{"compound": "Sn2Mg2P3Sb", "space_group": "C2, no. 5", "method": "SevenNet-0 (machine-learned potential)", "volume of the conventional unit cell [Å³]": 440.7, "number of formula units Z": 2, "volume per atom [Å³]": 27.54}
{"compound": "Tm4Te4O26S4", "space_group": "P-1, no. 2", "method": "r2SCAN", "volume of the conventional unit cell [Å³]": 556.3, "number of atoms in the cell": 38}
{"compound": "AgRbC2", "space_group": "P42/mmc, no. 131", "method": "r2SCAN", "volume of the conventional unit cell (8 atoms) [Å³]": 215.4}
{"compound": "NbCu3S4", "space_group": "I-42m, no. 121", "method": "r2SCAN", "volume of the conventional unit cell [Å³]": 298.9, "number of formula units Z": 2}
{"compound": "VFe4LiO8", "space_group": "C2/m, no. 12", "method": "r2SCAN+U", "volume of the conventional unit cell [Å³]": 289.8, "number of formula units Z": 2}
{"compound": "Sc3Hf4N8", "space_group": "R-3m", "method": "r2SCAN", "volume of the conventional unit cell (hexagonal axes) [Å³]": 532.8, "number of formula units Z": 3}
{"compound": "CuTaGeSi", "space_group": "P4/nmm, no. 129", "method": "PBEsol", "volume of the conventional unit cell (8 atoms) [Å³]": 114.4}
{"compound": "PdTlK2F6", "space_group": "C2/m, no. 12", "method": "r2SCAN", "volume of the conventional unit cell (Z = 2) [Å³]": 353.6}